First-principles data

Rb2ScSi4O10F (space group I4/m), at 300 K
functional: r²SCAN
ρc_v: 1.92 MJ/(m³ K)

Ba4AsSe2I (space group P2/m)
functional: r2SCAN+rVV10 shifted to the HSE06 gap
calculated absorption onset relative to the band gap: 0.27 eV
direct absorption onset at α = 10 μm⁻¹: 2.43 eV
direct absorption coefficient at 589 nm: 8.0 per μm
ideal solar cell efficiency for a 0.5 μm thick absorber with direct absorption only: 25.2 %

YCoIn5 (space group P4/mmm), (100) surface, ending in half a plane of In over YCoIn2
functional: r²SCAN
γ_surf: 1.0 J m⁻²

CaSn0.75Ti0.25O3–KNbO3 heterointerface (substrate: NaTaO3(001))
functional: a dielectric-dependent hybrid + spin-orbit coupling
valence band offset (CaSn0.75Ti0.25O3 relative to KNbO3): -0.455 eV
calculated energy gap of CaSn0.75Ti0.25O3: 5.619 eV
calculated energy gap of KNbO3: 2.997 eV

cubic Sr15CaGe16O48 (space group #225)
functional: r2SCANh
formation energy per atom: -2.4 eV atom⁻¹

rhombohedral CaAsS3 (space group #148)
functional: rVV10
volume per atom: 25 Å3/atom

orthorhombic Rb3As9P2 (space group #60)
functional: r2SCAN+rVV10
calculated direct gap E_g^dir: 1.75 eV

MgPbZn2Te4 (space group Amm2)
functional: HSE
formation energy per atom: -0.5 eV atom⁻¹

CaGe(BO3)2 (space group R-3), F on O's site
functional: r2SCAN with HSE06 band edges
ZPL energy for hole capture by the -1 charge state: 4.61 eV
reorganisation energy λ for hole capture by a centre of charge -1: 1.74 eV
⟨ħω⟩ (h⁺ capture, initial q = -1): 69 meV
lower bound on the Huang–Rhys factor S for hole capture in charge state -1: 25.2
crossing-point barrier for nonradiative multiphonon hole capture by the center in charge state -1: 1.18 eV
E_em (radiative h⁺ capture, initial charge -1): 2.87 eV

tetragonal Sr3Ga2O6 (space group #139)
functional: r²SCAN
electron effective mass m*: 0.41 m_e

Ti3InN (space group Pm-3m)
functional: LDA
formation energy per atom: -1.2 eV atom⁻¹

orthorhombic Fr2FeS2 (space group #72)
functional: r2SCAN + spin-orbit coupling
Fe orbital moment for magnetization along the b axis: 0.055 μ_B
local orbital moment on Fe for spin quantisation along the a axis: 0.055 μ_B

tetragonal MgGaAlO4 (space group #91)
functional: r²SCAN
Raman shift of the strongest line: 762 cm⁻¹
area percentage of the strongest Raman peak: 50
Raman scattering efficiency of the most intense mode: 36 ×10⁻⁹ per cm per sr
combined scattering efficiency of all Raman-active modes: 71 ×10⁻⁹ per cm per sr
average ion-clamped dielectric constant: 3.24

rhombohedral CdAlSbSe (11-20) surface (space group #160), 19.5 Å film
functional: r2SCAN+D4
surface ionization energy: 5.3 eV

monoclinic MgCd2S3 (space group #8), V_S^{0} (site 1 of 6), 36-atom cell
functional: HSE
calculated widest DOS gap near the Fermi level E_F: 2.467 eV
calculated electronic gap between occupied and empty levels: 2.467 eV

monoclinic Cd2Zn2S3Te (space group #6), V_S^{0} (site 1 of 3), 32-atom cell, from the pure elements
functional: r2SCAN+SOC
remark: doubtful: it includes the strain energy of another functional's geometry
E_form: 3.5 eV

tetragonal Hf2Co2Au (space group #127)
functional: r²SCAN
formation energy per atom: -0.3 eV atom⁻¹

tetragonal MnNi5As (space group #123)
functional: r²SCAN
hyperbolic window width: 0.00 eV
avg. Im ε_inter for λ from 800 to 2500 nm: 39

rhombohedral AlSiSe (space group #166)
functional: r2SCAN+rVV10
nearest-neighbour Si–Si distance: 2.34 angstrom
minimum aluminum–silicon bond distance d_min: 2.43 angstrom
minimum aluminum–selenium bond distance d_min: 2.46 angstrom

orthorhombic Sr2MgP2 (space group #72)
functional: r2SCAN+rVV10
formation energy per atom: -1.2 eV atom⁻¹

rhombohedral HgZn4Te5 (space group #160), at 1.5 GPa
functional: GGA-PBEsol
lowest zone-center optical phonon frequency (negative if imaginary): 19.22 cm⁻¹

tetragonal Sc3TaCo4 (space group #123)
functional: GGA-PBEsol
formation energy per atom: -0.3 eV atom⁻¹

monoclinic Na2In2SiS6 (space group #9)
functional: r²SCAN
powder SHG coefficient: 3.91 pm/V
max. d_SHG (all polarizations parallel): 7.51 pm/V
Miller's delta: 0.124 pm/V

monoclinic BaInTaO5 (space group #15), holes
functional: HSE06 + spin-orbit coupling
thermoelectric power at 300 K and a carrier density of 1e+18 cm⁻³: 695 μV/K
thermoelectric power at 300 K and a carrier density of 1e+19 cm⁻³: 496 μV/K
thermoelectric power at 300 K and a carrier density of 1e+20 cm⁻³: 298 μV/K
thermoelectric power at 300 K and a carrier density of 1e+21 cm⁻³: 109 μV/K

orthorhombic Ca3Au3In (001) surface (space group #62), top layer half a layer of Ca, then Au
functional: r²SCAN
vacuum work function: 3.0 eV

tetragonal Sc2HfInC (space group #123)
functional: r²SCAN
scandium 3d occupation number per atom: 1.8
DOS-weighted average of E − E_F over occupied Sc 3d states: -2.26 eV
hafnium 5d occupation number per atom: 2.9
DOS-weighted average of E − E_F over occupied Hf 5d states: -2.53 eV
indium 5s occupation number per atom: 1.2
DOS-weighted average of E − E_F over occupied In 5s states: -6.29 eV

tetragonal AgHg2AlTe4 (space group #121), Li_Hg, in the growth that favours it most
functional: r2SCAN+rVV10 with HSE06 band edges
defect formation energy of the 0 charge state for E_F at the valence band edge: 0.67 eV
defect formation energy of the -1 charge state for E_F at the valence band edge: 0.69 eV

Mg4In3Sn2 (space group P-1)
functional: r²SCAN
perceptual lightness L*: 93
redness (a*): -1
b*: -1
CIELAB chroma C*: 1

ScV2O6 (space group Cm)
functional: r2SCAN+U
energy above the ground-state hull: 54 meV atom⁻¹
volumetric mass density: 3.35 g/cm³

tetragonal Pd7Cu (space group #139), on the lattice of Ag7Cu
functional: optB88-vdW
average DOS within approximately ±0.2 eV of the Fermi level: 1.777 states/eV per atom

tetragonal La2ScIn3 (space group #123)
functional: r²SCAN
real part of the dielectric constant at a wavelength of 633 nm: -4.0
dielectric loss factor ε″ at 633 nm wavelength: 20

cubic Cs2PaAt6 (space group #225)
functional: r2SCAN+rVV10
energy above the ground-state hull: 0.0 meV atom⁻¹
volumetric mass density: 6.50 g/cm³
formation energy with SOC: -1.146 eV atom⁻¹